Q: What does DFT (r2SCAN) give for inverse spinel magnesium orthostannate (Mg2SnO4) (space group Imma)?
A: The vibrational entropy (50 K) is 3.5 J/(mol K), the vibrational entropy (100 K) is 18.9 J/(mol K), the vibrational entropy (200 K) is 63.7 J/(mol K), the vibrational entropy (298 K) is 109.2 J/(mol K), the vibrational entropy (600 K) is 212.8 J/(mol K) and the vibrational entropy (1000 K) is 297.5 J/(mol K).

Q: What does DFT (r2SCAN) give for Zr$_{2}$Pd$_{2}$GaSb (space group I$\bar{4}$2d)?
A: The vibrational entropy (50 K) is 16.8 J/(mol K), the vibrational entropy (100 K) is 66.0 J/(mol K), the vibrational entropy (200 K) is 148.8 J/(mol K), the vibrational entropy (298 K) is 204.0 J/(mol K), the vibrational entropy (600 K) is 305.4 J/(mol K) and the vibrational entropy (1000 K) is 381.6 J/(mol K).

Task: estimate the r²SCAN+rVV10 result for ZnBeTe$_{2}$ (space group Cm).
Answer: vibrational entropy (50 K) 19.2 J/(mol K), vibrational entropy (100 K) 50.8 J/(mol K), vibrational entropy (200 K) 100.0 J/(mol K), vibrational entropy (298 K) 134.0 J/(mol K), vibrational entropy (600 K) 200.0 J/(mol K) and vibrational entropy (1000 K) 250.0 J/(mol K)

Task: estimate the DFT (r2SCAN) result for CaGe$_{2}$O$_{5}$ (space group P$\bar{1}$).
Answer: vibrational entropy (50 K) 5.6 J/(mol K), vibrational entropy (100 K) 26.4 J/(mol K), vibrational entropy (200 K) 83.2 J/(mol K), vibrational entropy (298 K) 134.4 J/(mol K), vibrational entropy (600 K) 250.4 J/(mol K) and vibrational entropy (1000 K) 346.4 J/(mol K)

Q: What does DFT (r2SCAN) give for Co3GaAl2 (space group P4/mmm)?
A: The vibrational entropy (50 K) is 4.2 J/(mol K), the vibrational entropy (100 K) is 27.6 J/(mol K), the vibrational entropy (200 K) is 88.8 J/(mol K), the vibrational entropy (298 K) is 137.4 J/(mol K), the vibrational entropy (600 K) is 235.2 J/(mol K) and the vibrational entropy (1000 K) is 310.2 J/(mol K).

Q: What does r²SCAN+rVV10 give for Ag2CdSnSe2S2 (space group Fmm2)?
A: The vibrational entropy (50 K) is 76.8 J/(mol K), the vibrational entropy (100 K) is 153.6 J/(mol K), the vibrational entropy (200 K) is 264.0 J/(mol K), the vibrational entropy (298 K) is 336.8 J/(mol K), the vibrational entropy (600 K) is 472.0 J/(mol K) and the vibrational entropy (1000 K) is 573.6 J/(mol K).

Task: estimate the DFT (r2SCAN) result for CaZn$_{2}$(O$_{2}$)(PO$_{4}$)$_{2}$ (space group C2/c).
Answer: vibrational entropy (50 K) 38 J/(mol K), vibrational entropy (100 K) 108 J/(mol K), vibrational entropy (200 K) 230 J/(mol K), vibrational entropy (298 K) 326 J/(mol K), vibrational entropy (600 K) 532 J/(mol K) and vibrational entropy (1000 K) 708 J/(mol K)

Task: estimate the r²SCAN+U result for AlWO4 (space group P21/c).
Answer: vibrational entropy (50 K) 3.6 J/(mol K), vibrational entropy (100 K) 16.8 J/(mol K), vibrational entropy (200 K) 53.4 J/(mol K), vibrational entropy (298 K) 90.0 J/(mol K), vibrational entropy (600 K) 175.2 J/(mol K) and vibrational entropy (1000 K) 247.2 J/(mol K)

Task: estimate the DFT (r2SCAN) result for MnIr$_{3}$ (space group Pm$\bar{3}$m).
Answer: vibrational entropy (50 K) 12.4 J/(mol K), vibrational entropy (100 K) 46.8 J/(mol K), vibrational entropy (200 K) 102.8 J/(mol K), vibrational entropy (298 K) 139.6 J/(mol K), vibrational entropy (600 K) 207.6 J/(mol K) and vibrational entropy (1000 K) 258.4 J/(mol K)

Q: What does r²SCAN+rVV10 give for Rb$_{2}$LiRhBr$_{6}$ (space group P$\bar{3}$m1)?
A: The vibrational entropy (50 K) is 91 J/(mol K), the vibrational entropy (100 K) is 201 J/(mol K), the vibrational entropy (200 K) is 348 J/(mol K), the vibrational entropy (298 K) is 442 J/(mol K), the vibrational entropy (600 K) is 613 J/(mol K) and the vibrational entropy (1000 K) is 739 J/(mol K).

Q: What does r²SCAN+rVV10 give for SrMn$_{2}$Sb$_{2}$ (space group P$\bar{3}$m1)?
A: The vibrational entropy (50 K) is 28.0 J/(mol K), the vibrational entropy (100 K) is 79.0 J/(mol K), the vibrational entropy (200 K) is 152.5 J/(mol K), the vibrational entropy (298 K) is 199.5 J/(mol K), the vibrational entropy (600 K) is 285.0 J/(mol K) and the vibrational entropy (1000 K) is 348.5 J/(mol K).

Q: What does DFT (r2SCAN) give for calcium fluosilicate (CaSiF6) (space group R-3)?
A: The vibrational entropy (50 K) is 18.4 J/(mol K), the vibrational entropy (100 K) is 51.2 J/(mol K), the vibrational entropy (200 K) is 114.4 J/(mol K), the vibrational entropy (298 K) is 168.8 J/(mol K), the vibrational entropy (600 K) is 288.0 J/(mol K) and the vibrational entropy (1000 K) is 384.8 J/(mol K).

Q: What does r²SCAN+rVV10 give for SrPtSb (space group P$\bar{6}$m2)?
A: The vibrational entropy (50 K) is 24.9 J/(mol K), the vibrational entropy (100 K) is 60.3 J/(mol K), the vibrational entropy (200 K) is 106.2 J/(mol K), the vibrational entropy (298 K) is 135.0 J/(mol K), the vibrational entropy (600 K) is 186.6 J/(mol K) and the vibrational entropy (1000 K) is 224.7 J/(mol K).

Task: estimate the r²SCAN+rVV10 result for In$_{2}$Se$_{2}$S (space group I4$_{1}$md).
Answer: vibrational entropy (50 K) 41.0 J/(mol K), vibrational entropy (100 K) 87.5 J/(mol K), vibrational entropy (200 K) 156.5 J/(mol K), vibrational entropy (298 K) 202.0 J/(mol K), vibrational entropy (600 K) 286.5 J/(mol K) and vibrational entropy (1000 K) 349.5 J/(mol K)

Task: estimate the r²SCAN+rVV10 result for BaGa$_{2}$Te$_{2}$Se$_{2}$ (space group Cccm).
Answer: vibrational entropy (50 K) 53.2 J/(mol K), vibrational entropy (100 K) 126.7 J/(mol K), vibrational entropy (200 K) 228.9 J/(mol K), vibrational entropy (298 K) 294.0 J/(mol K), vibrational entropy (600 K) 413.7 J/(mol K) and vibrational entropy (1000 K) 502.6 J/(mol K)

Q: What does DFT (r2SCAN) give for Ba$_{3}$P$_{14}$ (space group P2$_{1}$/c)?
A: The vibrational entropy (50 K) is 82 J/(mol K), the vibrational entropy (100 K) is 192 J/(mol K), the vibrational entropy (200 K) is 376 J/(mol K), the vibrational entropy (298 K) is 513 J/(mol K), the vibrational entropy (600 K) is 787 J/(mol K) and the vibrational entropy (1000 K) is 1000 J/(mol K).